First-principles data

Q: What does HSE06 give for cubic double perovskite Ba$_{2}$LuBiO$_{6}$?
A: The unit cell volume (40 atoms) is 620.6 Å³ and the volume per atom is 15.51 Å³.